Q: What does r2SCAN+rVV10 give for Ta3O7 in I-4m2?
A: The mass per unit volume is 8.03 g cm⁻³, the formation energy ΔEcp relative to the most competing phases is 76 meV atom⁻¹, the E_coh is 7.49 eV atom⁻¹ and the electronic density of states at the Fermi level N(EF) is 0.27 per eV per atom.

Task: estimate the r2SCAN+rVV10 result for BiTlCs2Cl6 in R-3, rhombohedral.
Answer: mass per unit volume 4.20 g cm⁻³, formation energy ΔEcp relative to the most competing phases 18 meV atom⁻¹ and E_coh 3.16 eV atom⁻¹

Task: estimate the r²SCAN result for RuYSi in Pnma, orthorhombic.
Answer: mass per unit volume 6.76 g cm⁻³, formation energy ΔEcp relative to the most competing phases 20 meV atom⁻¹, E_coh 5.89 eV atom⁻¹ and electronic density of states at the Fermi level N(EF) 0.76 per eV per atom

Task: estimate the r²SCAN result for GaZnNi5Ge in Pmm2, orthorhombic.
Answer: mass per unit volume 9.12 g cm⁻³, formation energy ΔEcp relative to the most competing phases 47 meV atom⁻¹, E_coh 4.18 eV atom⁻¹ and electronic density of states at the Fermi level N(EF) 0.56 per eV per atom